{"formula": "Y6In2ON", "sg": "Fm-3m", "xc": "r2SCAN", "principal EFG component Vzz at the Y site [×10²¹ V/m²]": -9.44, "EFG asymmetry parameter η at the Y site": 0.00, "principal EFG component Vzz at the In site [×10²¹ V/m²]": 0.00, "principal EFG component Vzz at the O site [×10²¹ V/m²]": 0.00, "principal EFG component Vzz at the N site [×10²¹ V/m²]": 0.00}
{"formula": "monoclinic AuCuSn₆", "sg": "C2/m, no. 12", "xc": "r2SCAN", "principal EFG component Vzz at the Cu site [×10²¹ V/m²]": 0.63, "EFG asymmetry parameter η at the Cu site": 0.13, "size of the Cu NMR quadrupolar coupling CQ [MHz]": 3.35, "highest nuclear quadrupole resonance frequency of copper [MHz]": 1.68}
{"formula": "monoclinic SiTe₆Ti", "sg": "C2/m, no. 12", "xc": "r2SCAN+rVV10", "principal EFG component Vzz at the Ti site [×10²¹ V/m²]": -5.05, "EFG asymmetry parameter η at the Ti site": 0.02, "size of the Ti NMR quadrupolar coupling CQ [MHz]": 30.2, "highest nuclear quadrupole resonance frequency of titanium [MHz]": 6.46, "principal EFG component Vzz at the Si site [×10²¹ V/m²]": -5.00, "EFG asymmetry parameter η at the Si site": 0.07}
{"formula": "monoclinic NiPt₆Zr", "sg": "C2/m, no. 12", "xc": "r2SCAN", "principal EFG component Vzz at the Zr site [×10²¹ V/m²]": 1.45, "EFG asymmetry parameter η at the Zr site": 0.07, "size of the Zr NMR quadrupolar coupling CQ [MHz]": 6.17, "highest nuclear quadrupole resonance frequency of zirconium [MHz]": 1.85, "principal EFG component Vzz at the Ni site [×10²¹ V/m²]": 6.55, "EFG asymmetry parameter η at the Ni site": 0.13}
{"formula": "hexagonal Cl₅Cs₁₂O₃", "sg": "P6̄2m, no. 189", "xc": "r2SCAN+rVV10", "principal EFG component Vzz at the O site [×10²¹ V/m²]": -1.10, "EFG asymmetry parameter η at the O site": 0.78, "size of the O NMR quadrupolar coupling CQ [MHz]": 0.681, "highest nuclear quadrupole resonance frequency of oxygen [MHz]": 0.187}
{"formula": "tetragonal AlCrRu₂", "sg": "P4/mmm, no. 123", "xc": "r2SCAN", "principal EFG component Vzz at the Ru site [×10²¹ V/m²]": 0.61, "EFG asymmetry parameter η at the Ru site": 0.00, "size of the Ru NMR quadrupolar coupling CQ [MHz]": 6.76, "highest nuclear quadrupole resonance frequency of ruthenium [MHz]": 2.03, "principal EFG component Vzz at the Cr site [×10²¹ V/m²]": -2.36, "EFG asymmetry parameter η at the Cr site": 0.00}
{"formula": "rhombohedral Gd₃O₆Y", "sg": "R3̄, no. 148", "xc": "r2SCAN", "principal EFG component Vzz at the Gd site [×10²¹ V/m²]": -16.5, "EFG asymmetry parameter η at the Gd site": 0.48, "size of the Gd NMR quadrupolar coupling CQ [MHz]": 505, "highest nuclear quadrupole resonance frequency of gadolinium [MHz]": 262}
{"formula": "tetragonal Ca₂Ga₇Ir", "sg": "P4̄m2, no. 115", "xc": "r2SCAN", "principal EFG component Vzz at the Ca site [×10²¹ V/m²]": -0.81, "EFG asymmetry parameter η at the Ca site": 0.08, "size of the Ca NMR quadrupolar coupling CQ [MHz]": 0.799, "highest nuclear quadrupole resonance frequency of calcium [MHz]": 0.171}
{"formula": "triclinic C₁₆H₁₃FO₂S", "sg": "P1̄, no. 2", "xc": "r2SCAN+rVV10", "principal EFG component Vzz at the S site [×10²¹ V/m²]": -19.5, "EFG asymmetry parameter η at the S site": 0.21, "size of the S NMR quadrupolar coupling CQ [MHz]": 32.7, "highest nuclear quadrupole resonance frequency of sulfur [MHz]": 16.5, "principal EFG component Vzz at the F site [×10²¹ V/m²]": 27.4, "EFG asymmetry parameter η at the F site": 0.15}
{"formula": "ZrVB3", "sg": "Cmcm", "xc": "r2SCAN", "principal EFG component Vzz at the Zr site [×10²¹ V/m²]": 3.00, "EFG asymmetry parameter η at the Zr site": 0.93, "size of the Zr NMR quadrupolar coupling CQ [MHz]": 12.8, "highest nuclear quadrupole resonance frequency of zirconium [MHz]": 3.41, "principal EFG component Vzz at the V site [×10²¹ V/m²]": -4.89, "EFG asymmetry parameter η at the V site": 0.61}
{"formula": "tetragonal Pt₄Sc₃Zr", "sg": "I4/mmm, no. 139", "xc": "r2SCAN", "principal EFG component Vzz at the Zr site [×10²¹ V/m²]": -0.59, "EFG asymmetry parameter η at the Zr site": 0.00, "size of the Zr NMR quadrupolar coupling CQ [MHz]": 2.52, "highest nuclear quadrupole resonance frequency of zirconium [MHz]": 0.756}
{"formula": "tetragonal AlTaY", "sg": "P4/nmm, no. 129", "xc": "r2SCAN", "principal EFG component Vzz at the Al site [×10²¹ V/m²]": -0.79, "EFG asymmetry parameter η at the Al site": 0.00, "size of the Al NMR quadrupolar coupling CQ [MHz]": 2.82, "highest nuclear quadrupole resonance frequency of aluminum [MHz]": 0.845}
{"formula": "CuAg2In2", "sg": "C2/c", "xc": "r2SCAN", "principal EFG component Vzz at the Cu site [×10²¹ V/m²]": 4.12, "EFG asymmetry parameter η at the Cu site": 0.17, "size of the Cu NMR quadrupolar coupling CQ [MHz]": 21.9, "highest nuclear quadrupole resonance frequency of copper [MHz]": 11.0, "principal EFG component Vzz at the Ag site [×10²¹ V/m²]": -4.71, "EFG asymmetry parameter η at the Ag site": 0.97}
{"formula": "rhombohedral BaMgPdSr", "sg": "R3m, no. 160", "xc": "r2SCAN+rVV10", "principal EFG component Vzz at the Pd site [×10²¹ V/m²]": 1.95, "EFG asymmetry parameter η at the Pd site": 0.00, "size of the Pd NMR quadrupolar coupling CQ [MHz]": 31.2, "highest nuclear quadrupole resonance frequency of palladium [MHz]": 9.35}
{"formula": "K2CaPbBr6", "sg": "P21/c", "xc": "r2SCAN+rVV10", "principal EFG component Vzz at the K site [×10²¹ V/m²]": -0.89, "EFG asymmetry parameter η at the K site": 0.63, "size of the K NMR quadrupolar coupling CQ [MHz]": 1.29, "highest nuclear quadrupole resonance frequency of potassium [MHz]": 0.687, "principal EFG component Vzz at the Ca site [×10²¹ V/m²]": 0.40, "EFG asymmetry parameter η at the Ca site": 0.04}
{"formula": "orthorhombic Hf₂Ir₃Zr", "sg": "Cmmm, no. 65", "xc": "r2SCAN", "principal EFG component Vzz at the Zr site [×10²¹ V/m²]": -3.91, "EFG asymmetry parameter η at the Zr site": 0.49}